{"formula": "Y2ReC2", "sg": "Pnma", "xc": "DFT (r2SCAN)", "bulk modulus B0 [GPa]": 127}
{"formula": "monoclinic Ta4N (tantalum nitride)", "sg": "#15", "xc": "DFT (r2SCAN)", "average volume per atom [Å³/atom]": 15.5}